DFT results

r2SCAN run on Ba3Si6O12N2 (P-3), (11-21) surface plane finished: specific surface energy = 0.98 J/m2